Computed values

Formula	Symmetry	System	Method	Cubic-to-harmonic force ratio in percent at classical thermal displacements	100 × τ_4ph⁻¹/τ_total⁻¹ for heat-carrying modes	Coherence contribution to lattice thermal conductivity in percent
As₄Cd₂GeSi	I4̄	T/K = 300	r²SCAN+rVV10	18	15	1